{"compound": "Ag4BrCl6", "space_group": "Cm", "method": "r²SCAN+rVV10", "energy above the hull (EAH) [meV per atom]": 80, "crystal binding energy relative to isolated atoms [eV/atom]": 2.50, "N(E_F) [per eV per atom]": 0.60, "unrenormalized Sommerfeld coefficient γ_0 [mJ/(mol K²)]": 15.4, "density [g/cm^3]": 4.34}
{"compound": "Mn2YB6", "space_group": "No. 71", "method": "r2SCAN", "energy above the hull (EAH) [meV per atom]": 5, "crystal binding energy relative to isolated atoms [eV/atom]": 5.87, "N(E_F) [per eV per atom]": 0.19, "unrenormalized Sommerfeld coefficient γ_0 [mJ/(mol K²)]": 3.96, "density [g/cm^3]": 5.34}
{"compound": "BaPtSn2", "space_group": "R-3m", "method": "r2SCAN", "energy above the hull (EAH) [meV per atom]": 24, "crystal binding energy relative to isolated atoms [eV/atom]": 4.36, "N(E_F) [per eV per atom]": 0.35, "unrenormalized Sommerfeld coefficient γ_0 [mJ/(mol K²)]": 3.32, "density [g/cm^3]": 8.30, "formation energy E_f calculated with spin–orbit coupling (SOC) [eV/atom]": -0.780}
{"compound": "Y4Te3Se", "space_group": "No. 166", "method": "r²SCAN+rVV10", "energy above the hull (EAH) [meV per atom]": 45, "crystal binding energy relative to isolated atoms [eV/atom]": 5.12, "N(E_F) [per eV per atom]": 0.42, "unrenormalized Sommerfeld coefficient γ_0 [mJ/(mol K²)]": 7.92, "density [g/cm^3]": 6.14, "formation energy E_f calculated with spin–orbit coupling (SOC) [eV/atom]": -1.661}
{"compound": "Co6Ti5Zr", "space_group": "No. 65", "method": "r2SCAN", "energy above the hull (EAH) [meV per atom]": 23, "crystal binding energy relative to isolated atoms [eV/atom]": 5.16, "N(E_F) [per eV per atom]": 0.57, "unrenormalized Sommerfeld coefficient γ_0 [mJ/(mol K²)]": 16.1, "density [g/cm^3]": 6.82}
{"compound": "Rb3Cu2PuCl9", "space_group": "C2/m", "method": "r²SCAN+rVV10", "energy above the hull (EAH) [meV per atom]": 30, "crystal binding energy relative to isolated atoms [eV/atom]": 3.61, "N(E_F) [per eV per atom]": 0.24, "unrenormalized Sommerfeld coefficient γ_0 [mJ/(mol K²)]": 8.5, "density [g/cm^3]": 4.01, "formation energy E_f calculated with spin–orbit coupling (SOC) [eV/atom]": -1.851}
{"compound": "TaNbGaB", "space_group": "P-3m1", "method": "r2SCAN", "energy above the hull (EAH) [meV per atom]": 116, "crystal binding energy relative to isolated atoms [eV/atom]": 6.39, "N(E_F) [per eV per atom]": 0.22, "unrenormalized Sommerfeld coefficient γ_0 [mJ/(mol K²)]": 2.08, "density [g/cm^3]": 9.82, "formation energy E_f calculated with spin–orbit coupling (SOC) [eV/atom]": -0.543}
{"compound": "NbTe2", "space_group": "No. 160", "method": "r²SCAN+rVV10", "energy above the hull (EAH) [meV per atom]": 0.0, "crystal binding energy relative to isolated atoms [eV/atom]": 4.47, "N(E_F) [per eV per atom]": 0.41, "unrenormalized Sommerfeld coefficient γ_0 [mJ/(mol K²)]": 2.88, "density [g/cm^3]": 6.98, "formation energy E_f calculated with spin–orbit coupling (SOC) [eV/atom]": -0.539, "lab value": "NbTe2 (C2/m): Sommerfeld coefficient = 3 mJ/(mol K²); NbTe2 (hexagonal): density = 7.6 g/cm³ (298 K)"}